DFT results

## Pa3Rh3Sb4 (protactinium rhodium antimonide) (space group I-43d), Ge_Sb, defect formation energy minimized over growth conditions
r²SCAN with HSE06 band edges results
E_f(q = 0, EF = E_VBM): 0.65 eV
E_f(q = -1, EF = E_VBM): 0.66 eV

## Ba3As2P4O16 (space group C2/c), N on O's site, site 8f at 0.16 0.43 0.34, in the growth that favours it most
r²SCAN with HSE06 band edges results
E_f(q = +1, EF = E_VBM): 1.86 eV
E_f(q = 0, EF = E_VBM): 3.32 eV
E_f(q = -1, EF = E_VBM): 5.15 eV

## ZnTa2O6 (zinc tantalum oxide) (space group Pbcn), Ti_Ta, growth environment most conducive to this defect, lattice site 4c (0, 0.78, 0.25)
r²SCAN with HSE06 band edges results
remark: further charges may be stable
E_f(q = -1, EF = E_VBM): 2.58 eV
E_f(q = -2, EF = E_VBM): 6.70 eV

## Cd2SnSiP4 (space group I-4), Li_Cd, growth environment most conducive to this defect, lattice site 2c (0, 0.5, 0.25)
r²SCAN with HSE06 band edges results
E_f(q = +1, EF = E_VBM): 1.69 eV
E_f(q = 0, EF = E_VBM): 1.23 eV
E_f(q = -1, EF = E_VBM): 1.26 eV

## Al4SiO8 (space group C2/m), P_Si, defect formation energy minimized over growth conditions
r²SCAN with HSE06 band edges results
E_f(q = +1, EF = E_VBM): -1.71 eV
E_f(q = 0, EF = E_VBM): 3.16 eV
E_f(q = -1, EF = E_VBM): 8.12 eV

## BaP3 (barium phosphide) (space group C2/m), O_P, Wyckoff site 8j, x = 0.08, y = 0.27, z = 0.71, optimal growth conditions for forming the defect
r²SCAN+rVV10 with HSE06 band edges results
remark: further charges may be stable
E_f(q = +1, EF = E_VBM): 1.80 eV
E_f(q = -1, EF = E_VBM): 3.27 eV

## thortveitite-type Sc2Si2O7, Co_Sc, defect formation energy minimized over growth conditions
r²SCAN with HSE06 band edges results
E_f(q = 0, EF = E_VBM): 1.36 eV
E_f(q = -1, EF = E_VBM): 3.99 eV

## B3 AlSb, Si_Al, defect formation energy minimized over growth conditions
r²SCAN+rVV10 with HSE06 band edges results
E_f(q = +1, EF = E_VBM): 0.04 eV
E_f(q = -1, EF = E_VBM): 2.95 eV
E_f(q = -2, EF = E_VBM): 5.04 eV

## BaS3 (space group P21212), S vacancy, site 4c at 0.19 0.21 0.59, in the growth that favours it most
r²SCAN+rVV10 with HSE06 band edges results
remark: The perfect crystal gains by a distortion that a defect or a carrier set off in another calculation, so it is probably unstable at 0 K, and these numbers are for the undistorted form
E_f(q = +2, EF = E_VBM): 0.80 eV
E_f(q = 0, EF = E_VBM): 0.66 eV
E_f(q = -1, EF = E_VBM): 2.51 eV
E_f(q = -2, EF = E_VBM): 3.71 eV

## Cu2MgSiTe3S (space group Cm), Al_Mg, defect formation energy minimized over growth conditions
r²SCAN+rVV10 with HSE06 band edges results
E_f(q = +1, EF = E_VBM): -0.20 eV
E_f(q = 0, EF = E_VBM): 1.18 eV
E_f(q = -1, EF = E_VBM): 2.99 eV

## Cu2MoSe4 (copper molybdenum selenide) (space group P-42m), Br_Se, defect formation energy minimized over growth conditions
r²SCAN+rVV10 with HSE06 band edges results
remark: further charges may be stable
E_f(q = +1, EF = E_VBM): 0.78 eV
E_f(q = -1, EF = E_VBM): 2.92 eV

## ordered Ga0.2Al0.8P (space group Imm2), C_P, Wyckoff 4d, x = 0, y = 0.3, z = 0.75, most favourable chemical potentials for this defect
r²SCAN with HSE06 band edges results
E_f(q = 0, EF = E_VBM): 2.19 eV
E_f(q = -1, EF = E_VBM): 2.27 eV

## ordered Hg0.25Cd0.75Te (space group P-43m), F_Te, defect formation energy minimized over growth conditions
r²SCAN+rVV10 with HSE06 band edges results
E_f(q = +1, EF = E_VBM): 0.80 eV
E_f(q = -1, EF = E_VBM): 2.39 eV

## Y4Ti3GeO14 (space group R-3m), V_O, Wyckoff position 18h (0.13, 0.87, 0.44), at the chemical potential limit most favourable to the defect
r²SCAN with HSE06 band edges results
remark: further charges may be stable
E_f(q = +2, EF = E_VBM): -4.89 eV
E_f(q = 0, EF = E_VBM): 2.16 eV

## beta-Si3N4, Bi_Si, defect formation energy minimized over growth conditions
r²SCAN with HSE06 band edges results
E_f(q = +1, EF = E_VBM): 5.07 eV
E_f(q = -1, EF = E_VBM): 8.84 eV
E_f(q = -2, EF = E_VBM): 13.68 eV
E_f(q = -3, EF = E_VBM): 18.92 eV

## 2H delafossite AgAlO2, Sr_Ag, at the chemical potentials of the host's decomposition phases
r²SCAN with HSE06 band edges results
remark: further charges may be stable
E_f(q = +1, EF = E_VBM): 2.25 eV
E_f(q = 0, EF = E_VBM): 5.02 eV

## ZrO2 (space group Pca21), Zr vacancy, in the growth that favours it most
r²SCAN with HSE06 band edges results
remark: further charges may be stable
E_f(q = +2, EF = E_VBM): 5.06 eV
E_f(q = +1, EF = E_VBM): 5.34 eV
E_f(q = 0, EF = E_VBM): 6.72 eV
E_f(q = -1, EF = E_VBM): 8.09 eV
E_f(q = -2, EF = E_VBM): 9.85 eV
E_f(q = -4, EF = E_VBM): 13.50 eV

## Y3ScO6 (space group Cmc21), Zr on Sc's site, in the growth that favours it most
r²SCAN with HSE06 band edges results
E_f(q = +1, EF = E_VBM): -3.81 eV
E_f(q = 0, EF = E_VBM): 0.63 eV
E_f(q = -1, EF = E_VBM): 5.61 eV

## Bi4In2S9 (bismuth indium sulfide) (space group P-3c1), S_i, defect formation energy minimized over growth conditions
r²SCAN+rVV10 with HSE06 band edges results
remark: further charges may be stable
E_f(q = 0, EF = E_VBM): 0.54 eV

## Zn2SnO4 (space group P4122), Al on Sn's site, in the growth that favours it most
r²SCAN with HSE06 band edges results
E_f(q = +1, EF = E_VBM): 1.12 eV
E_f(q = -1, EF = E_VBM): 2.91 eV

## CuAlTeSe (space group Cc), V_Se, defect formation energy minimized over growth conditions
r²SCAN with HSE06 band edges results
E_f(q = +2, EF = E_VBM): 2.01 eV
E_f(q = +1, EF = E_VBM): 3.01 eV
E_f(q = 0, EF = E_VBM): 2.46 eV
E_f(q = -1, EF = E_VBM): 3.63 eV
E_f(q = -2, EF = E_VBM): 5.33 eV
E_f(q = -3, EF = E_VBM): 8.20 eV

## ordered CdSe0.25S0.75 (space group Pmn21), V_S, Wyckoff site 4b, x = 0.25, y = 0.33, z = 0.11, growth conditions minimizing the defect formation energy
r²SCAN+rVV10 with HSE06 band edges results
remark: further charges may be stable
E_f(q = +2, EF = E_VBM): -0.75 eV
E_f(q = +1, EF = E_VBM): 0.70 eV
E_f(q = 0, EF = E_VBM): 1.23 eV

## beta-Ca3N2, C_N, defect formation energy minimized over growth conditions
r²SCAN with HSE06 band edges results
E_f(q = +1, EF = E_VBM): 2.51 eV
E_f(q = 0, EF = E_VBM): 3.62 eV
E_f(q = -1, EF = E_VBM): 5.10 eV

## CdAs2 (cadmium arsenide) (space group I4122), Sn_As, defect formation energy minimized over growth conditions
r²SCAN+rVV10 with HSE06 band edges results
remark: further charges may be stable
E_f(q = 0, EF = E_VBM): 1.52 eV
E_f(q = -1, EF = E_VBM): 1.77 eV

## CuGaTeSe (space group Cc), F on Te's site, in the growth that favours it most
r²SCAN+rVV10 with HSE06 band edges results
E_f(q = +1, EF = E_VBM): 1.43 eV
E_f(q = 0, EF = E_VBM): 2.34 eV
E_f(q = -1, EF = E_VBM): 2.81 eV

## CuSbS3 (space group R-3), Si on Sb's site, in the growth that favours it most
r²SCAN+rVV10 with HSE06 band edges results
remark: further charges may be stable
E_f(q = +1, EF = E_VBM): 1.44 eV
E_f(q = -1, EF = E_VBM): 1.75 eV

## Sr3Ga2P4 (strontium gallium phosphide) (space group C2/c), Nd_Sr, site 4e, (x, y, z) = (0, 0.1, 0.25), μ limit with the lowest defect E_form
r²SCAN with HSE06 band edges results
remark: further charges may be stable
E_f(q = +1, EF = E_VBM): -0.18 eV
E_f(q = 0, EF = E_VBM): 1.31 eV
E_f(q = -1, EF = E_VBM): 3.31 eV

## Li3HoSb2 (lithium holmium antimonide) (space group P-3m1), H_i, defect formation energy minimized over growth conditions
r²SCAN with HSE06 band edges results
E_f(q = +1, EF = E_VBM): 2.07 eV
E_f(q = 0, EF = E_VBM): 1.52 eV
E_f(q = -1, EF = E_VBM): 1.53 eV

## C8H8Cu2N8 (space group P21/c), O_N, Wyckoff 4e, x = 0.06, y = 0.2, z = 0.72, equilibrated with the competing phases the compound would decompose into
r²SCAN+rVV10 with HSE06 band edges results
E_f(q = +1, EF = E_VBM): -0.17 eV
E_f(q = 0, EF = E_VBM): 2.22 eV
E_f(q = -1, EF = E_VBM): 6.12 eV

## Se2S (space group C2), N_S, defect formation energy minimized over growth conditions
r²SCAN+rVV10 with HSE06 band edges results
E_f(q = +1, EF = E_VBM): 3.15 eV
E_f(q = 0, EF = E_VBM): 3.44 eV
E_f(q = -1, EF = E_VBM): 4.26 eV

## BaAgScSe3 (barium silver scandium selenide) (space group P21/m), Mg_Sc, defect formation energy minimized over growth conditions
r²SCAN+rVV10 with HSE06 band edges results
E_f(q = 0, EF = E_VBM): 0.70 eV
E_f(q = -1, EF = E_VBM): 0.73 eV

## C10H8Dy2N4O14S (space group C2/c), Cl_O, 8f position, fractional coordinates 0.24, 0.4, 0.68, with the compound's decomposition products as reservoirs
r²SCAN+rVV10 with HSE06 band edges results
remark: further charges may be stable
E_f(q = +1, EF = E_VBM): -0.70 eV